Simulation summary

* Cmcm Hf3AlN(001) on P-4m2 InGaAs2(112) [zincblende (110)]: r²SCAN+rVV10 shortest film–substrate distance 2.56 Å, interface dipole -0.87 eV
* cubic YPt3(111) deposited on hexagonal InGaO3(0001): r²SCAN+rVV10 shortest film–substrate distance 2.18 Å, interface dipole -0.44 eV
* hexagonal HfB2(0001) deposited on hexagonal AlN(0001)B, lattice match 2: r²SCAN+rVV10 shortest film–substrate distance 2.44 Å, interface dipole 1.33 eV
* hexagonal Ru7B3(11-20) deposited on cubic BAs(110): r²SCAN+rVV10 shortest film–substrate distance 2.07 Å, interface dipole -0.27 eV